Simulation summary

According to r²SCAN+rVV10, rhombohedral Bi₂Se₃(0001) on top of tetragonal BaMoO₄(112) has a work per unit area to separate the interface into two free surfaces of 0.344 J/m^2, a shortest interatomic distance across the interface of 2.87 Å and an interfacial dipole shift of -0.0834 eV.
At the r²SCAN+rVV10 level, cubic AlP(100) on top of rhombohedral CdCN₂(011̄2) shows a work per unit area to separate the interface into two free surfaces of 1.17 J/m^2, a shortest interatomic distance across the interface of 1.89 Å and an interfacial dipole shift of 0.85 eV.